Ag2PtF6 (R-3) / r2SCAN+D4 / mass density 6.99 g/cm3 / energy above the lowest-energy combination of other phases -54 meV per atom
C14 NbCo2 (P63/mmc, No. 194) / r2SCAN / mass density 8.91 g/cm3 / energy above the lowest-energy combination of other phases 17 meV per atom / cohesive energy 5.36 eV per atom / electronic density of states at the Fermi level N(E_F) 1.17 per eV per atom
La2 O10 S1 Se2 (C2/c, No. 15) / r2SCAN / mass density 4.85 g/cm3 / energy above the lowest-energy combination of other phases -17 meV per atom / cohesive energy 5.12 eV per atom
Cu1 Li4 N2 Ni1 (P-3m1, No. 164) / r2SCAN / mass density 3.47 g/cm3 / energy above the lowest-energy combination of other phases 32 meV per atom / cohesive energy 3.41 eV per atom / electronic density of states at the Fermi level N(E_F) 0.23 per eV per atom
As1 Co4 Mn2 Sb1 (P4/mmm, No. 123) / r2SCAN / mass density 8.96 g/cm3 / energy above the lowest-energy combination of other phases 40 meV per atom / cohesive energy 4.01 eV per atom / electronic density of states at the Fermi level N(E_F) 0.22 per eV per atom
B8 C12 Ca3 Na1 (Pmm2, No. 25) / r2SCAN / mass density 2.27 g/cm3 / energy above the lowest-energy combination of other phases 76 meV per atom / cohesive energy 6.43 eV per atom / electronic density of states at the Fermi level N(E_F) 0.14 per eV per atom
Hf1 Se4 Zn2 (I-42m, No. 121) / PBEsol / mass density 5.881 g/cm3 / average distance from each atom to its closest neighbor 2.465 Å / a 5.611 Å / c 11.21 Å / average of the 4 shortest interatomic distances from the Hf site 2.514 Å
Cs2 Mg1 Pb1 Te4 (Fddd, No. 70) / r2SCAN+rVV10 / mass density 4.74 g/cm3 / energy above the lowest-energy combination of other phases 157 meV per atom / cohesive energy 2.86 eV per atom